DFT results

P on Se's site in Ga5P3Se3 (Pmm2) (site 2h at 0.5 0.34 0.73) was studied in DD-RSH-CAM (remark: further charges may be stable), where its charge-state transition level (−/0) referenced to the VBM equals 0.39 eV and its charge-state transition level (−/0) under the CBM equals 1.42 eV.
Within HSE06, a substitutional Re impurity at the Ta site in Ta2O5 glass (averaged over sites) (remark: this method missed its lab check; a learned potential made the glass) is found to have a vertical CTL (0 → +1) vs. VBM of 1.83 eV, a vertical CTL (0 → +1) depth from the CBM of 3.05 eV, a vertical CTL (0 → -1) vs. VBM of 4.78 eV, a vertical CTL (0 → -1) depth from the CBM of 0.13 eV, a vertical CTL (-1 → 0) vs. VBM of 2.24 eV and a vertical CTL (-1 → 0) depth from the CBM of 2.64 eV.
orthorhombic Pt2PdIrBa8 (Cmmm, orthorhombic) was studied in r2SCAN, where its enthalpy of formation equals -0.52 eV atom⁻¹.
Within PBEsol, cubic AlPtW6 (Pm-3, cubic) is found to have a compression modulus of 297 GPa.